When La6As2N (No. 14) is calculated with r²SCAN+rVV10, the atomisation energy per atom is 5.16 eV atom⁻¹ and the ρ is 6.54 g/cm^3.
When Ba3Pt (Cmmm) is calculated with r²SCAN+rVV10, the atomisation energy per atom is 3.68 eV atom⁻¹ and the ρ is 5.03 g/cm^3.